Computed values

- Ti₃VN₄ (space group R3̄m): r2SCAN volume of the conventional unit cell (hexagonal axes) 225.1 Å³, number of atoms in the cell 24
- Li₂AgO₂ (space group C2/m): r2SCAN unit cell volume (Z = 2) 104.0 Å³
- KNaTiF6 (space group Pna21): r2SCAN conventional cell volume 540.0 Å³, number of formula units Z 4
- LiSb₃O₈ (space group P2₁/c): r2SCAN unit cell volume (Z = 4) 534.2 Å³
- YScGa₂N₄ (space group R3m): SevenNet-l3i5 (machine-learned potential) conventional cell volume (hexagonal axes, 48 atoms) 551.9 Å³, volume per atom 11.50 Å³
- InGa₃N₃As (space group P3m1): BEEF-vdW volume of the conventional unit cell (8 atoms) 125.6 Å³
- LiMgAg₃ (space group P4/mmm): r2SCAN cell volume 169.2 Å³, number of formula units Z 2, volume per atom 16.92 Å³
- YTiO₃ (space group P6₃/mmc): MACE-MPA-0 (machine-learned potential) cell volume 129.0 Å³, number of formula units Z 2
- Co₆CuRuAl₄ (space group I4mm): PBEsol conventional cell volume (Z = 2) 278.2 Å³
- Ca₆Si₂SO (space group C2/m): PBEsol+D3 cell volume V (Z = 2) 464.8 Å³
- Ta₅C₃Sb₂ (space group R3̄m): HSE12s conventional cell volume (hexagonal axes, Z = 3) 437.4 Å³
- SrPtBr6 (space group R-3): AM05 volume of the unit cell (hexagonal axes, Z = 3) 708.5 Å³